Calculations on Al13La16 in P-62m, No. 189 with r2SCAN yield a mean La Bader volume of 27.4 Å^3 and a mean Al Bader volume of 29.3 Å^3.

With r2SCAN, we obtain for Ag2Au3Mg4 in C2/m, No. 12 a mean Mg Bader volume of 5.9 Å^3, a mean Ag Bader volume of 23.5 Å^3 and a mean Au Bader volume of 29.2 Å^3.

Calculations on C9H10BF4NO2 in P-1, No. 2 with r2SCAN+rVV10 yield a mean C Bader volume of 10.0 Å^3, a mean H Bader volume of 4.5 Å^3, a mean B Bader volume of 1.0 Å^3, a mean O Bader volume of 17.6 Å^3, a mean N Bader volume of 12.3 Å^3 and a mean F Bader volume of 15.7 Å^3.

With r2SCAN+rVV10, we obtain for BiLa3Pt in Pnma, No. 62 a mean La Bader volume of 26.7 Å^3, a mean Pt Bader volume of 36.9 Å^3 and a mean Bi Bader volume of 44.0 Å^3.

Calculations on GaSbSc2 in Cmcm, No. 63 with r2SCAN yield a mean Sc Bader volume of 12.6 Å^3, a mean Ga Bader volume of 28.2 Å^3 and a mean Sb Bader volume of 38.0 Å^3.

Calculations on FeSO4·2H2O in Pccn, No. 56 with r2SCAN+U yield a mean Fe Bader volume of 9.6 Å^3, a mean H Bader volume of 2.0 Å^3, a mean S Bader volume of 3.4 Å^3 and a mean O Bader volume of 15.1 Å^3.

With r2SCAN, we obtain for AuLiSn in P6_3/mmc, No. 194 a mean Li Bader volume of 3.9 Å^3, a mean Au Bader volume of 29.5 Å^3 and a mean Sn Bader volume of 24.5 Å^3.

With r2SCAN, we obtain for La2PdPt3Ga4 in P-4m2 a mean La Bader volume of 21.3 Å^3, a mean Pd Bader volume of 20.1 Å^3, a mean Pt Bader volume of 25.0 Å^3 and a mean Ga Bader volume of 14.4 Å^3.

Calculations on O7Si2SrZr in P2_1/c, No. 14 with r2SCAN yield a mean Sr Bader volume of 17.7 Å^3, a mean Zr Bader volume of 10.0 Å^3, a mean Si Bader volume of 2.8 Å^3 and a mean O Bader volume of 16.3 Å^3.

Calculations on AgMgSc3 in Cmcm, No. 63 with r2SCAN yield a mean Sc Bader volume of 16.6 Å^3, a mean Mg Bader volume of 18.7 Å^3 and a mean Ag Bader volume of 39.0 Å^3.

With r2SCAN, we obtain for FeNiPt2 in P4/mmm, No. 123 a mean Fe Bader volume of 9.6 Å^3, a mean Ni Bader volume of 10.4 Å^3 and a mean Pt Bader volume of 17.1 Å^3.

With r2SCAN, we obtain for RuSeTe in P2_1/c, No. 14 a mean Ru Bader volume of 16.7 Å^3, a mean Te Bader volume of 24.1 Å^3 and a mean Se Bader volume of 21.4 Å^3.

Calculations on Au7Ca3Sn3 in P6_3/m, No. 176 with r2SCAN yield a mean Ca Bader volume of 13.3 Å^3, a mean Au Bader volume of 24.8 Å^3 and a mean Sn Bader volume of 23.2 Å^3.

With r2SCAN, we obtain for CaYIrO6 in P-31c a mean Ca Bader volume of 12.3 Å^3, a mean Y Bader volume of 12.7 Å^3, a mean Ir Bader volume of 10.1 Å^3 and a mean O Bader volume of 14.7 Å^3.

Calculations on Mo3Nb2V4 in C2/m, No. 12 with r2SCAN yield a mean Nb Bader volume of 15.9 Å^3, a mean V Bader volume of 12.1 Å^3 and a mean Mo Bader volume of 18.6 Å^3.

Calculations on Ba6MgSr2 in C2/m, No. 12 with r2SCAN yield a mean Ba Bader volume of 61.0 Å^3, a mean Sr Bader volume of 49.0 Å^3 and a mean Mg Bader volume of 65.7 Å^3.

Calculations on GeInPb2S5 in Cmc2_1, No. 36 with r2SCAN yield a mean Pb Bader volume of 24.5 Å^3, a mean In Bader volume of 16.1 Å^3, a mean Ge Bader volume of 14.3 Å^3 and a mean S Bader volume of 26.9 Å^3.

Calculations on ordered Hf0.25Ti0.75Pd3 in P4/mmm, No. 123 with r2SCAN yield a mean Hf Bader volume of 12.2 Å^3, a mean Ti Bader volume of 9.7 Å^3 and a mean Pd Bader volume of 16.6 Å^3.

With r2SCAN, we obtain for CNOZr6 in P4_2nm, No. 102 a mean Zr Bader volume of 18.2 Å^3, a mean C Bader volume of 15.3 Å^3, a mean O Bader volume of 10.8 Å^3 and a mean N Bader volume of 12.5 Å^3.

Calculations on BeBr5KPb in C2/c, No. 15 with r2SCAN+rVV10 yield a mean K Bader volume of 23.5 Å^3, a mean Pb Bader volume of 25.4 Å^3, a mean Be Bader volume of 2.2 Å^3 and a mean Br Bader volume of 41.7 Å^3.

Calculations on KNaS3Sn in Cmcm, No. 63 with r2SCAN+rVV10 yield a mean K Bader volume of 22.3 Å^3, a mean Na Bader volume of 9.0 Å^3, a mean Sn Bader volume of 18.3 Å^3 and a mean S Bader volume of 37.0 Å^3.

With r2SCAN, we obtain for Ga3Ge2RhScY2 in Amm2, No. 38 a mean Y Bader volume of 15.5 Å^3, a mean Sc Bader volume of 12.0 Å^3, a mean Rh Bader volume of 21.9 Å^3, a mean Ga Bader volume of 17.5 Å^3 and a mean Ge Bader volume of 25.8 Å^3.

Calculations on Hg2Mo2O7 in P-1, No. 2 with r2SCAN yield a mean Hg Bader volume of 24.8 Å^3, a mean Mo Bader volume of 9.1 Å^3 and a mean O Bader volume of 14.0 Å^3.

With r2SCAN, we obtain for Ce3N8PuSr4 in R-3m, No. 166 a mean Sr Bader volume of 17.6 Å^3, a mean Ce Bader volume of 17.1 Å^3, a mean Pu Bader volume of 17.5 Å^3 and a mean N Bader volume of 16.6 Å^3.

With r2SCAN+rVV10, we obtain for Mo6Te8Y in R-3, No. 148 a mean Y Bader volume of 17.1 Å^3, a mean Mo Bader volume of 15.4 Å^3 and a mean Te Bader volume of 32.1 Å^3.

With r2SCAN, we obtain for Co6Ga5Ti in Cmmm, No. 65 a mean Ti Bader volume of 9.0 Å^3, a mean Co Bader volume of 12.4 Å^3 and a mean Ga Bader volume of 11.8 Å^3.

With r2SCAN, we obtain for AgRh3Zn4 in P4/mmm, No. 123 a mean Rh Bader volume of 16.4 Å^3, a mean Ag Bader volume of 17.3 Å^3 and a mean Zn Bader volume of 11.0 Å^3.

Calculations on Br4I2TiTl2 in I4/mmm, No. 139 with r2SCAN+rVV10 yield a mean Tl Bader volume of 32.1 Å^3, a mean Ti Bader volume of 9.4 Å^3, a mean I Bader volume of 41.0 Å^3 and a mean Br Bader volume of 33.9 Å^3.

With r2SCAN+rVV10, we obtain for K3Pu2S6Sc in C2/m, No. 12 a mean K Bader volume of 20.7 Å^3, a mean Sc Bader volume of 10.6 Å^3, a mean Pu Bader volume of 20.6 Å^3 and a mean S Bader volume of 31.9 Å^3.

With r2SCAN+U+rVV10, we obtain for Cl6HgMnTl2 in C2/m, No. 12 a mean Tl Bader volume of 31.3 Å^3, a mean Hg Bader volume of 19.2 Å^3, a mean Mn Bader volume of 10.9 Å^3 and a mean Cl Bader volume of 28.1 Å^3.

Calculations on CoGa2In in Cmcm, No. 63 with r2SCAN yield a mean Co Bader volume of 13.9 Å^3, a mean In Bader volume of 18.6 Å^3 and a mean Ga Bader volume of 15.7 Å^3.

Calculations on C8H20BiCuI5N in P-1, No. 2 with r2SCAN+rVV10 yield a mean N Bader volume of 7.2 Å^3, a mean H Bader volume of 6.3 Å^3, a mean Bi Bader volume of 24.9 Å^3, a mean Cu Bader volume of 16.0 Å^3, a mean C Bader volume of 8.8 Å^3 and a mean I Bader volume of 48.0 Å^3.